Computed values

crystal & space group & system & theory & remark & result \\
\hline
cubic Si(110) grown on tetragonal CuInS$_2$(110) & - & - & r2SCAN+rVV10 with dielectric-dependent hybrid r2SCAN band edges & this method missed its lab check & band offset CBM(film) − CBM(substrate) 0.31 eV \\
tetragonal TiV$_4$Mo$_3$ & P4/mmm, #123 & - & r²SCAN & - & bulk resistivity times mean free path along the axis where the product is largest 6.72 ×10⁻¹⁶ Ω m²; current spin polarisation P 10 % \\
Y2C on GaN(10-10) & - & - & r2SCAN with HSE06 band edges & this method failed its lab check & E$_c$ − E$_F$ at the interface 0.57 eV; E$_F$ − E$_v$ at the interface 2.58 eV \\
tetragonal Zr$_4$Zn$_3$In & P4/mmm, #123 & - & SevenNet-0 (machine-learned potential) & - & E$_{form}$ -0.26 eV per atom \\
tetragonal TiRh$_2$Pt & P4/mmm, #123 & - & r²SCAN & - & average interband dielectric loss factor ε″ over the 800–2500 nm band 31 \\
β-diniobium nitride & - & - & HSE & - & min. optical phonon freq. at Γ (imag. as negative) 160.2 cm-1 \\
rhombohedral PbGe$_3$ & R3m, #160 & - & PET-OMAD-S (machine-learned potential) & - & Hill shear modulus 21.25 GPa; VRH Young's modulus 55.63 GPa; stiffness matrix element C11 78.34 GPa; stiffness matrix element C12 33.18 GPa; stiffness matrix element C13 30.97 GPa; stiffness matrix element C33 90.28 GPa \\
monoclinic Na$_2$MnUN$_4$ & P2/m, #10 & - & r²SCAN & - & density-of-states mass of conduction electrons 7.3 m_e; effective density of states for electrons at T = 300 K 5e+20 per cm³; energy of the next same-spin conduction band above the lowest conduction band 0.36 eV; hole effective mass m$_h$* 1.4 m_e; valence band DOS mass 1.7 m_e; N$_v$ at 300 K 5.4e+19 per cm³ \\
trigonal CaMgNi$_2$Ge$_2$ & P$\bar{3}$m1, #164 & - & r²SCAN & - & Ca-3d N(E$_F$) per eV per Ca atom 0.35; Ni-3d N(E$_F$) per eV per Ni atom 0.52; Ge-4s N(E$_F$) per eV per Ge atom 0.024; Ge-4p N(E$_F$) per eV per Ge atom 0.50 \\
tetragonal NaCa$_2$PO & P4/mmm, #123 & - & r²SCAN & - & computed E$_g$^dir 1.373 eV \\
rhombohedral Mg$_2$Cr$_3$TiS$_8$ & R$\bar{3}$m, #166 & - & r2SCAN+DMFT at 600 K & - & magnetic-ion share of the DMFT DOS at the gap edge where that share is smaller (0 if gapless or if a wide band sets the gap) 45 % \\
Mg2Cd2TeSe3 & C2 & holes & HSE06+SOC & - & Seebeck coefficient at 300 K and a carrier concentration of 1e+18 cm⁻³ 522 uV/K; Seebeck coefficient at 300 K and a carrier concentration of 1e+19 cm⁻³ 330 uV/K; Seebeck coefficient at 300 K and a carrier concentration of 1e+20 cm⁻³ 164 uV/K; Seebeck coefficient at 300 K and a carrier concentration of 1e+21 cm⁻³ 58 uV/K \\
LiBiNpS₄ & Imma, #74 & - & r2SCAN+rVV10 & - & electron occupation of the 3p subshell per sulfur atom 4.6; occupied S 3p band center relative to the valence band maximum -2.48 eV \\
monoclinic Rb$_5$NaF$_6$ & C2/m, #12 & - & HSE & - & computed smallest direct gap 7.60 eV; computed E$_{gap}$ with SO coupling 7.59 eV \\
orthorhombic Hf$_4$Ni$_3$Rh & Pmm2, #25 & - & r²SCAN & - & bare Drude plasma energy 3.51 eV; minimum unscreened ħω_p over polarizations 3.35 eV; energy of the lowest plasmon mode 15.06 eV; plasmonic figure of merit −ε′/ε″ at 633 nm 0.12; solar-weighted absorptance of an optically thick sample 41 %; T$_{lum}$ (film thickness 10 nm) 24 % \\
trigonal HgNpGeI$_6$ & P312, #149 & - & HSE & - & computed smallest direct gap 0.74 eV \\